| Compound | Symmetry | System | Theory | Remark | Result |
|---|---|---|---|---|---|
| CuLa₂S₄ | #11 | - | r2SCAN | - | B0 71 GPa |
| HfB₂/GaP(001) Schottky contact | - | - | r2SCAN | - | interfacial energy per unit area (γ_int) 1.66 J/m² |
| Br₇CdLi₇Mn₆S₇ | #146 | - | r²SCAN+U+rVV10 | - | atomic volume 23.4 A^3/atom |
| Ba₂CuGa₆Rh | #166 | - | r2SCAN | - | atomic volume 22.0 A^3/atom |
| R-3c AlF3(10-11) on P41212 SiO2(101), fit 4 | - | - | r²SCAN+rVV10 with HSE06 band edges | - | band offset VBM(AlF₃) − VBM(SiO₂) -2.79 eV; band offset CBM(AlF₃) − CBM(SiO₂) 0.399 eV |
| Hf₂O₆Ti | #60 | element: O | r²SCAN, initial state alone | - | mean O 1s core-electron binding energy (CEBE) neglecting final-state effects 526.21 eV; largest initial-state O 1s core-level shift between any two sites 0.14 eV |
| Bi₂In₅Te | #8 | - | r²SCAN+rVV10 | - | DOS at the Fermi level 0.43 per eV per atom |
| BaBrLuTe₂ | #123 | - | PBEsol | - | B0 41 GPa |
| Co₅MgTi₄ | #123 | - | r2SCAN | - | spin polarisation of the electronic states near the Fermi level 54.87 % |
| bismuth oxyselenide | #15 | Bi(Se) defect, in the growth environment that most promotes this defect | r²SCAN+rVV10 with HSE06 band edges | further charges may be stable | ΔEf(q = +3) with the Fermi energy at the VBM -2.21 eV; ΔEf(q = +1) with the Fermi energy at the VBM 0.10 eV; ΔEf(q = 0) with the Fermi energy at the VBM 1.50 eV; ΔEf(q = -1) with the Fermi energy at the VBM 2.56 eV |
| PdV₇ | #139 | - | r2SCAN | - | enthalpy of formation -0.09 eV atom⁻¹ |
| TiTe | Pnma | - | r2SCAN | - | electronic density of states near the Fermi level (within about 0.4 eV) 0.688 states/eV per atom; highest Γ-point phonon frequency of the simulation cell 249.7 cm^-1 |
| SnZn | #194 | - | r2SCAN | - | 400–700 nm absorption cross section per volume of a sphere in water in the small-particle limit 7.9 μm²/μm³; 700–1350 nm absorption cross section per volume of a sphere in water in the small-particle limit 1.2 μm²/μm³ |
| CuNbPt | #187 | - | r2SCAN | - | EFG asymmetry (Nb) 0.00; abs(CQ) for Nb 10.7 MHz; highest ν_NQR(Nb) 1.79 MHz; electric field gradient Vzz at Cu 5.27 ×10²¹ V/m²; EFG asymmetry (Cu) 0.00 |
| RbAgCdSe2 | Cmme | - | r²SCAN+rVV10 | - | Ag–Se nearest-neighbor distance 2.47 angstrom; Cd–Se nearest-neighbor distance 2.70 angstrom; Rb–Se nearest-neighbor distance 3.55 angstrom |
| CuMg(SeO3)2 | C2/m | - | r2SCAN | - | hull distance 38 meV per atom; E_coh 4.02 eV atom⁻¹; calculated density 4.18 g cm⁻³ |
| FePd₁₄Th₅ | #12 | (100) surface | r2SCAN | - | surface formation energy 1.35 J/m² |
| C14H10O2N2Cl2 | P-1 | - | r²SCAN+rVV10 | - | energy spacing of the two uppermost valence bands 0.35 eV |
| CsPd₂Te₃ | #164 | - | r²SCAN+rVV10 | - | hull distance 23 meV per atom; E_coh 3.49 eV atom⁻¹; calculated density 6.13 g cm⁻³; DFT+SOC formation energy -0.620 eV atom⁻¹ |
| hexagonal ZrP | P63/mmc | - | r2SCAN | - | reflectivity at 450 nm 41 %; reflectivity at 550 nm 51 %; reflectivity at 633 nm 54 %; reflectivity at 650 nm 54 % |
| HfN₂Zn | #156 | - | G0W0 with spin-orbit coupling | - | calculated energy band gap 3.32 eV |
| AsCdGdO | #129 | - | MACE-MPA-0 (machine-learned potential) | - | B0 78 GPa |
| Mg3Ir2In3 | P-62m | - | r2SCAN | - | 5d-projected local density of states at the Fermi level per eV per iridium atom 0.45; 5s-projected local density of states at the Fermi level per eV per indium atom 0.097; 5p-projected local density of states at the Fermi level per eV per indium atom 0.43 |
| Fe2TlSe3 | Cmcm | on the lattice of Fe2TlS3 | HSE06 | - | calculated energy band gap 0.00 eV |